## LiInP2O7 (lithium indium diphosphate) (P21), calculated at 300 K
r2SCAN results
phonon frequency below which 50% of the heat is carried: 48 1/cm
phonon frequency below which 90% of the heat is carried: 133 1/cm